Within HSE06 + spin-orbit coupling, conduction electrons in Mg₃Sn₂O₇ in Cmc2₁, No. 36 is found to have a highest power factor normalised by the relaxation time at room temperature of 2.3 ×10¹⁰ W/(m K² s), a highest power factor normalised by the relaxation time at 600 K of 6.5 ×10¹⁰ W/(m K² s) and a highest power factor normalised by the relaxation time at 900 K of 12 ×10¹⁰ W/(m K² s). Free holes in CuIn₂AsS₂ in I-4m2, No. 119 was studied in r²SCAN + spin-orbit coupling (remark: The undoped crystal's own electrons and holes change the coefficient by 10 μV/K or more up to 10¹⁹ per cm³ at 300 K, up to 10²⁰ at 600 K and up to 10²⁰ at 900 K, and the second set's often at heavier doping and lower temperature too. Those values, of which some even have their sign reversed, hang on the overlap, and on giving electrons and holes the same relaxation time. r2SCAN can close a real gap), where its highest power factor normalised by the relaxation time at 900 K equals 46 ×10¹⁰ W/(m K² s).